First-principles data

Crystal	Symmetry	Case	Functional	Remark	Result
SmSF	P4/nmm	holes	DFT-HSE06	-	S at carrier concentration 1e+18 cm⁻³ and T = 600 K 651 μV/K; S at carrier concentration 1e+19 cm⁻³ and T = 600 K 453 μV/K; S at carrier concentration 1e+20 cm⁻³ and T = 600 K 258 μV/K; S at carrier concentration 1e+21 cm⁻³ and T = 600 K 93 μV/K
K4SiO4	P21/c	n-type carriers	r²SCAN + SOC	-	S at carrier concentration 1e+18 cm⁻³ and T = 600 K -494 μV/K; S at carrier concentration 1e+19 cm⁻³ and T = 600 K -298 μV/K; S at carrier concentration 1e+20 cm⁻³ and T = 600 K -125 μV/K
Sr2PN3	Cmce	n-type carriers	HSE06 + SOC	-	S at carrier concentration 1e+18 cm⁻³ and T = 600 K -566 μV/K; S at carrier concentration 1e+19 cm⁻³ and T = 600 K -370 μV/K; S at carrier concentration 1e+20 cm⁻³ and T = 600 K -197 μV/K; S at carrier concentration 1e+21 cm⁻³ and T = 600 K -72 μV/K
SmAuSn	P63mc	electrons	r²SCAN + SOC	The undoped crystal's own electrons and holes change the coefficient by 10 μV/K or more up to 10²¹ per cm³ at 300 K, up to 10²¹ at 600 K and up to 10²¹ at 900 K, and the second set's often at heavier doping and lower temperature too. Those values hang on the overlap, and on giving electrons and holes the same relaxation time. r2SCAN can close a real gap. In the DFT code and without spin-orbit coupling, HSE06 gives these bands no gap	S at carrier concentration 1e+18 cm⁻³ and T = 600 K -19 μV/K; S at carrier concentration 1e+19 cm⁻³ and T = 600 K -20 μV/K; S at carrier concentration 1e+20 cm⁻³ and T = 600 K -28 μV/K; S at carrier concentration 1e+21 cm⁻³ and T = 600 K -56 μV/K
Cs2PSe5	P-1	n-type carriers	r²SCAN + SOC	-	S at carrier concentration 1e+18 cm⁻³ and T = 600 K -646 μV/K; S at carrier concentration 1e+19 cm⁻³ and T = 600 K -448 μV/K; S at carrier concentration 1e+20 cm⁻³ and T = 600 K -252 μV/K; S at carrier concentration 1e+21 cm⁻³ and T = 600 K -62 μV/K
Mo4SrBa3O16	P1	hole carriers	r²SCAN + SOC	The holes are so heavy that they may hop rather than move in bands, which the calculation assumes	S at carrier concentration 1e+18 cm⁻³ and T = 600 K 812 μV/K; S at carrier concentration 1e+19 cm⁻³ and T = 600 K 614 μV/K; S at carrier concentration 1e+20 cm⁻³ and T = 600 K 415 μV/K; S at carrier concentration 1e+21 cm⁻³ and T = 600 K 218 μV/K
C5H4Cl2Cu3N3	P21/m	hole carriers	HSE06 + SOC	The holes are so heavy that they may hop rather than move in bands, which the calculation assumes	S at carrier concentration 1e+18 cm⁻³ and T = 600 K 785 μV/K; S at carrier concentration 1e+19 cm⁻³ and T = 600 K 587 μV/K; S at carrier concentration 1e+20 cm⁻³ and T = 600 K 388 μV/K; S at carrier concentration 1e+21 cm⁻³ and T = 600 K 183 μV/K
Pt3PrB	P4mm	hole carriers	r²SCAN + SOC	The undoped crystal's own electrons and holes change the coefficient by 10 μV/K or more up to 10²¹ per cm³ at 300 K, up to 10²¹ at 600 K and up to 10²¹ at 900 K, and the second set's often at heavier doping and lower temperature too. Those values, of which some even have their sign reversed, hang on the overlap, and on giving electrons and holes the same relaxation time. r2SCAN can close a real gap. In the DFT code and without spin-orbit coupling, HSE06 gives these bands no gap	S at carrier concentration 1e+18 cm⁻³ and T = 600 K -4 μV/K; S at carrier concentration 1e+19 cm⁻³ and T = 600 K -3 μV/K; S at carrier concentration 1e+20 cm⁻³ and T = 600 K -3 μV/K; S at carrier concentration 1e+21 cm⁻³ and T = 600 K 0 μV/K
MgMoTeO6	P21212	holes	HSE06 + SOC	-	S at carrier concentration 1e+18 cm⁻³ and T = 600 K 830 μV/K; S at carrier concentration 1e+19 cm⁻³ and T = 600 K 632 μV/K; S at carrier concentration 1e+20 cm⁻³ and T = 600 K 433 μV/K; S at carrier concentration 1e+21 cm⁻³ and T = 600 K 235 μV/K
BiSb3S6	P21/m	hole carriers	r²SCAN + SOC	The undoped crystal's own electrons and holes change the coefficient by 10 μV/K or more up to 10¹⁹ per cm³ at 900 K, and the second set's often at heavier doping and lower temperature too. Those values hang on the gap, and on giving electrons and holes the same relaxation time. r2SCAN usually makes a gap too narrow. HSE06 gives these bands a gap of 1.24 eV	S at carrier concentration 1e+18 cm⁻³ and T = 600 K 658 μV/K; S at carrier concentration 1e+19 cm⁻³ and T = 600 K 462 μV/K; S at carrier concentration 1e+20 cm⁻³ and T = 600 K 263 μV/K; S at carrier concentration 1e+21 cm⁻³ and T = 600 K 65 μV/K
SnCu2S3	Cmc21	hole carriers	r²SCAN + SOC	The undoped crystal's own electrons and holes change the coefficient by 10 μV/K or more up to 10¹⁹ per cm³ at 300 K, up to 10²⁰ at 600 K and up to 10²⁰ at 900 K, and the second set's often at heavier doping and lower temperature too. Those values, of which some even have their sign reversed, hang on the gap, and on giving electrons and holes the same relaxation time. r2SCAN usually makes a gap too narrow. HSE06 gives these bands a gap of 0.70 eV	S at carrier concentration 1e+18 cm⁻³ and T = 600 K -65 μV/K; S at carrier concentration 1e+19 cm⁻³ and T = 600 K -21 μV/K; S at carrier concentration 1e+20 cm⁻³ and T = 600 K 226 μV/K; S at carrier concentration 1e+21 cm⁻³ and T = 600 K 140 μV/K
BaZnBO3F	P-6	n-type carriers	r²SCAN + SOC	-	S at carrier concentration 1e+18 cm⁻³ and T = 600 K -495 μV/K; S at carrier concentration 1e+19 cm⁻³ and T = 600 K -300 μV/K; S at carrier concentration 1e+20 cm⁻³ and T = 600 K -125 μV/K